We ran DFT-r2SCAN on ZrTaGe2Sb2 (space group P4mm) and found that its V_zz(Zr) is -2.67 ×10²¹ V/m², its asymmetry parameter η of the Zr EFG tensor is 0.00, its modulus of the zirconium nuclear quadrupole coupling e²Qq/h is 11.4 MHz, its highest Zr NQR frequency is 3.41 MHz, its V_zz(Ta) is -17.5 ×10²¹ V/m² and its asymmetry parameter η of the Ta EFG tensor is 0.00.
We ran DFT-r2SCAN on BiCuF6 (space group R-3) and found that its mean atomic volume is 14.3 A^3/atom.
We ran DFT-r2SCAN on YIrIn (space group P-62m) and found that its Fermi-level DOS including spin-orbit effects is 0.63 per eV per atom.
When full-Heusler Co2MnSn is calculated with r²SCAN+DMFT at 600 K with a fixed double counting, paramagnetic, the paramagnetic DMFT band gap is 0.0 eV, the largest equal-time local moment along one axis in DMFT is 3.69 μB and the maximum persistent local moment μ_loc (one Cartesian component, paramagnetic DMFT) is 3.53 μB.
When Ti6Al3C2N (space group P6_322) is calculated with r²SCAN+rVV10, the electronic DOS in a window of about ±0.4 eV centered on the Fermi energy is 0.391 states/eV per atom.
We ran r²SCAN+rVV10 with HSE06's edges on Zr2MoIn (space group P4/mmm) and found that its r2SCAN+rVV10 n-type SBH with GaN(10−10) using band edges from HSE06 is 1.09 eV and its hole barrier height Φ_h of the Schottky contact to GaN(10−10), calculated with r2SCAN+rVV10 and HSE06 band-edge positions is 2.16 eV.
When NaTlOsBr6 (space group P-31c) is calculated with r²SCAN+rVV10, the V_zz(Na) is 0.35 ×10²¹ V/m², the asymmetry parameter η of the Na EFG tensor is 0.00, the modulus of the sodium nuclear quadrupole coupling e²Qq/h is 0.869 MHz, the highest Na NQR frequency is 0.435 MHz, the V_zz(Tl) is 0.175 ×10²¹ V/m² and the asymmetry parameter η of the Tl EFG tensor is 0.00.
We ran DFT-r2SCAN on CaPdIn2 (space group Cmcm) (remark: metallic, and in good metals electrons carry most of the heat) and found that its electronic part of the thermal conductivity at 300 K derived from the electrical resistivity via the W–F law is 46 W/(m K), its B/G ratio is 2.26, its longitudinal wave speed c_L is 3.93 km s⁻¹, its shear sound velocity is 2.07 km s⁻¹, its average elastic wave velocity v_m is 2.32 km s⁻¹, its Debye temperature is 244 K and its minimum lattice contribution to the thermal conductivity is 0.56 W/(m K).
When Sc2VB6 (space group P6/mmm) is calculated with DFT-r2SCAN, the density of states at the Fermi level is 0.17 per eV per atom.
When MoTe2O7 (space group P2_1/c) is calculated with DFT-r2SCAN, the shear modulus G is 23 GPa and the modulus of elasticity is 55 GPa.
We ran DFT-r2SCAN on CrFeP (space group P21/m) and found that its largest local spin moment inside an integration sphere is 2.71 μB.
We ran DFT-r2SCAN on MnFe4Ga (space group P-1) and found that its site-projected magnetic moment of Mn is 3.43 μB and its site-projected magnetic moment of Ga is -0.12 μB.
When Cs5SnBi2P (space group P21/c) is calculated with DFT-HSE06, the computed smallest direct gap is 0.91 eV and the computed E_g (with SOC) is 0.57 eV.
When ordered CaAs0.5P3.5 (space group P1) is calculated with PET-OMAD-S (machine-learned potential), the lowest optical-branch frequency at the BZ center (negative for an imaginary mode) is 71.41 1/cm.
We ran r²SCAN with spin–orbit coupling on TmMgSn (space group I4/mmm) (remark: The undoped crystal's own electrons and holes change the coefficient by 10 μV/K or more up to 10²⁰ per cm³ at 300 K, up to 10²¹ at 600 K and up to 10²¹ at 900 K, and the second set's often at heavier doping and lower temperature too. Those values hang on the overlap, and on giving electrons and holes the same relaxation time. r2SCAN can close a real gap. In the DFT code and without spin-orbit coupling, HSE06 gives these bands no gap) and found that its thermopower S (undoped, T = 300 K) is 5 uV/K, its thermopower S (undoped, T = 600 K) is 4 uV/K and its thermopower S (undoped, T = 900 K) is 3 uV/K.
We ran r²SCAN with HSE06's shift on Ta0.68Sr0.32O2.02 glass (remark: a learned potential made the glass) and found that its computed Tauc gap energy E_T is 4.865 eV and its n (λ = 633 nm) is 1.987.